Simulation summary

## V2OF3 (space group P21)
r2SCAN+U results
total magnetic moment: 5.00 μB per formula unit

## Sc<sub>2</sub>O<sub>2</sub>S (space group P6<sub>3</sub>/mmc)
r2SCAN+rVV10 results
total magnetic moment: 0.00 μB/formula unit

## Mn<sub>2</sub>Au<sub>3</sub>Al (space group P4mm)
r2SCAN results
remark: another spin order may be lower
total spin moment per formula unit: 8.65 μB

## ZrAu (space group P4/nmm)
LDA results
magnetic moment: 0.00 μB per formula unit